* CaFeLaO$_{6}$V (Pc): r2SCAN+U absolute value of eQV_zz/h at the lanthanum nucleus 46.8 MHz, highest La NQR frequency 9.16 MHz, electric field gradient (EFG) V$_{zz}$ at iron nuclei 2.56 ×10²¹ V/m², asymmetry parameter η of the Fe EFG tensor 0.13, electric field gradient (EFG) V$_{zz}$ at vanadium nuclei 5.20 ×10²¹ V/m², asymmetry parameter η of the V EFG tensor 0.12
* AlNi$_{2}$W (P6$_{3}$/mmc): DFT (PBEsol) room-temperature resistivity 83.6 μΩ·cm
* ThAgPO (P4/nmm), electrons: r2SCAN+SOC (remark: The undoped crystal's own electrons and holes change the coefficient by 10 μV/K or more up to 10¹⁸ per cm³ at 300 K, up to 10¹⁹ at 600 K and up to 10¹⁹ at 900 K, and the second set's often at heavier doping and lower temperature too. Those values hang on the gap, and on giving electrons and holes the same relaxation time. r2SCAN usually makes a gap too narrow. HSE06 gives these bands a gap of 0.30 eV) maximum power factor per unit relaxation time (PF/τ) at 300 K 2.4 ×10¹⁰ W/(m K² s), maximum power factor per unit relaxation time (PF/τ) at 600 K 5.9 ×10¹⁰ W/(m K² s), maximum power factor per unit relaxation time (PF/τ) at 900 K 10 ×10¹⁰ W/(m K² s)
* AgCu$_{4}$F$_{7}$ (Imm2): DFT (r2SCAN) electron DOS mass m$_{de}$ 12 m₀, effective density of states in the conduction band at 300 K 9.9e+20 cm⁻³, ΔE to next CB (same spin) 0.00 eV, m$_{h}$ 6.3 m₀, valence-band density-of-states effective mass 7.3 m₀, effective density of states at the valence band edge at 300 K 5e+20 cm⁻³